{"compound": "Mn3Si", "space_group": "Pm-3n, no. 223", "method": "DFT-r2SCAN", "remark": "other calculations of this phase find no net moment", "net magnetic moment [μB/formula unit]": 5.04}
{"compound": "CrNa3O4", "space_group": "I-42m, no. 121", "method": "GAM", "net magnetic moment [μB/formula unit]": 1.00}